Computed values

crystal; space group; case; experiment; theory; remark; result
MnPO3F·2H2O; P-1; -; -; r²SCAN+U+rVV10; -; "bandgap pressure coefficient α_P -14.3 meV/GPa; theoretical volume deformation potential of the band gap a_V 0.58 eV; theoretical direct band gap deformation potential ∂E_g,dir/∂ln V 0.64 eV; logarithmic volume derivative of the magnetic moment 0.01; bulk modulus 40.7 GPa"
Ti4N5; I4/m; -; -; r²SCAN with the coupling to phonons; -; electronic heat capacity coefficient γ_el (r2SCAN functional) 9.39 mJ/(mol K²)
Sc2Fe3Si3; C2/m; no spin; -; r²SCAN; -; "ρ 5.10 g/cc; E_coh per atom 4.92 eV/atom; electronic DOS g(E_F) 0.634 per eV per atom"
MoVFeAl; P4mm; on the lattice of MoMnFeAl; -; mBEEF; -; net magnetization 0.65 μB per atom
AgGaSnSiP4; I-4; (132) facet; -; r²SCAN; may be polar; specific surface energy 0.91 J m⁻²
Y2Mo3O12; Pba2; substitutional Zr impurity at the Y site (Zr(Y)), site 4c at 0.19 0.5 0.47, in the growth that favours it most; -; r²SCAN with HSE06 band edges; further charges may be stable; formation energy ΔE_f with the Fermi level at the center of the bandgap -0.14 eV
WTeS; F-43m; -; -; r²SCAN; -; "zz component of the W electric-field-gradient tensor in its principal axis system -2.28 ×10²¹ V/m²; η_Q(W) 0.00; zz component of the Te electric-field-gradient tensor in its principal axis system 14.5 ×10²¹ V/m²; η_Q(Te) 0.00; zz component of the S electric-field-gradient tensor in its principal axis system -4.07 ×10²¹ V/m²; η_Q(S) 0.00"
tetragonal rutile SnO2; -; +3.6% uniaxial strain along [001]; unstrained SnO2 (rutile, P42/mnm): band gap = 3.62 eV (298 K); GW (G0W0 from r²SCAN); -; theoretical bandgap energy 2.61 eV
LiFeTaS3; P3m1; -; -; r²SCAN+rVV10; -; formation energy -1.08 eV/atom
Ti3HfCN3; P4/mmm; +4.5% uniaxial strain along [110]; -; r²SCAN; -; volume per atom 10.5 Å^3/atom
I4/mmm Gd2BiO2(103) on P212121 BaGeO3(001); -; -; -; r²SCAN+rVV10; -; "shortest interfacial contact distance 2.35 Å; interfacial dipole shift 2.68 eV"
Sr2ZnTaO5F; Pc; -; -; r²SCAN; -; volume per atom 13.0 Å^3/atom
a-Ti0.91Ta0.09O2.045; -; -; -; r²SCAN+rVV10; "a learned potential made the glass; this method failed its lab check; its conductivities tend to be low"; "k_AF (T = 300 K) 1.14 W/(m K); 300 K thermal diffusivity 0.431 mm²/s"
La2PdZn; P21/m; -; -; r²SCAN; -; formation energy -0.56 eV/atom
YMgRhCu; F-43m; -; -; r²SCAN; -; "4d orbital population per Y atom (occupied states) 2.4; occupied Y 4d band centre relative to E_F -2.49 eV; 4d orbital population per Rh atom (occupied states) 8.6; occupied Rh 4d band centre relative to E_F -2.21 eV; 3d orbital population per Cu atom (occupied states) 9.8; occupied Cu 3d band centre relative to E_F -3.24 eV"
BaCu2GeS3Se; P1; -; -; r²SCAN; -; "unit-cell edge length a 6.173 Å; b lattice parameter 6.264 Å; lattice constant c 6.290 Å; ρ 4.617 g/cc; average nearest-neighbor distance 2.383 Å; minimum first-shell coordination distance d_min of S 2.223 Å"
a-O0.6667Zr0.3333; -; substitutional Sr impurity at the Zr site (Sr(Zr)); -; HSE; "this method failed its lab check; a learned potential made the glass; the carrier often lies away from the defect"; standard deviation of the (-1/-2) trap level above E_V among sites 0.16 eV
FeSbO4; Cmmm; -; -; r²SCAN+U; -; "one-dimensional rms displacement of Fe atoms at 298 K 0.062 Å; one-dimensional rms displacement of Sb atoms at 298 K 0.052 Å; one-dimensional rms displacement of O atoms at 298 K 0.072 Å"
BaCF; C2/m; (010) facet, 10.8 Å film; -; PBEsol+D3; doubtful: it includes the strain energy of another functional's geometry; specific surface energy 0.68 J m⁻²
GdCrI6; C2; -; -; HSE; -; "size of the largest magnetic moment inside any gadolinium atomic sphere 7.03 Bohr magnetons; size of the largest magnetic moment inside any chromium atomic sphere 3.21 Bohr magnetons"
FrPH; P1; -; -; r²SCAN+rVV10 shifted to the HSE06 gap; -; "theoretical absorption onset energy minus bandgap 0.21 eV; energy at which direct absorption first reaches 10 per micrometre 3.32 eV; direct optical absorption coefficient α at λ = 589 nm 0.00 per μm; ideal PCE at 0.5 μm absorber thickness (direct transitions only) 9.1 %"
La4O4BrCl3; P4mm; -; -; HSE; -; "theoretical lowest direct bandgap 5.55 eV; theoretical electronic band gap E_g with SOC included 5.47 eV"
Ca5Sn2P6; Pbam; -; -; r²SCAN; -; bulk modulus K 55 GPa
BaP4Te2; Pnma; -; -; r²SCAN + spin-orbit coupling; The undoped crystal's own electrons and holes change the coefficient by 10 μV/K or more up to 10¹⁸ per cm³ at 900 K, and the second set's often at heavier doping and lower temperature too. Those values hang on the gap, and on giving electrons and holes the same relaxation time. r2SCAN usually makes a gap too narrow. HSE06 gives these bands a gap of 1.64 eV; 900 K conductivity-to-relaxation-time ratio (undoped) 0.0030 ×10¹⁸ per Ω m s
TiSi3C4; P3m1; +0.8% uniaxial strain along [0001]; -; GGA-PBEsol; -; "lowest q = 0 optical phonon frequency ν_opt (minus sign if imaginary) 105.0 1/cm; mean κ_lat (T = 300 K) 127.5 W/(m K); phonon thermal conductivity perpendicular to the c-axis at 300 K 167.0 W/(m K); c-axis phonon thermal conductivity κ_ph at T = 300 K 48.38 W/(m K); mean κ_lat of the monoisotopic crystal at T = 300 K 143.7 W/(m K)"
Zr2Se; Pnnm; -; -; r²SCAN+rVV10; -; net magnetization 0.00 μB per atom
CsSn; I41/acd; -; -; r²SCAN; -; "zz component of the Sn electric-field-gradient tensor in its principal axis system -3.92 ×10²¹ V/m²; η_Q(Sn) 0.56"
YCd4O(BO3)3; Cm; -; -; r²SCAN; -; "switching energy barrier ΔE (upper limit) 332 meV/atom; ideal polarisation reversal field (upper limit) 226 MV/cm; total-energy difference E(nonpolar reference) − E(polar) 332 meV/atom"
Ti4Ta2WMo2; P-1; -; -; r²SCAN; -; "free-carrier plasma frequency 4.05 eV; rms Fermi velocity ⟨v_F²⟩^(1/2) 3.37 ×10⁵ m/s; interconnect figure of merit ρλ 11.2 ×10⁻¹⁶ Ω m²; lowest free-carrier plasma energy 3.60 eV; maximum Drude plasma frequency 4.77 eV; product of bulk resistivity and mean free path (ρ_0λ) along the optimal axis 8.36 ×10⁻¹⁶ Ω m²"
γ-Zn3(PO4)2; -; conduction electrons; -; HSE06 + spin-orbit coupling; -; "Seebeck coefficient (1e+18 cm⁻³ doping, 900 K) -533 uV/K; Seebeck coefficient (1e+19 cm⁻³ doping, 900 K) -336 uV/K; Seebeck coefficient (1e+20 cm⁻³ doping, 900 K) -154 uV/K"
stannite Cu2HgSiTe4; -; Si-on-Cu antisite (Si(Cu)); -; HSE; -; transition level ε(+/-) measured from the VBM 0.71 eV
Zn5In2S8; I-4m2; conduction electrons; -; r²SCAN + spin-orbit coupling; -; "Seebeck coefficient (1e+18 cm⁻³ doping, 900 K) -438 uV/K; Seebeck coefficient (1e+19 cm⁻³ doping, 900 K) -246 uV/K; Seebeck coefficient (1e+20 cm⁻³ doping, 900 K) -97 uV/K"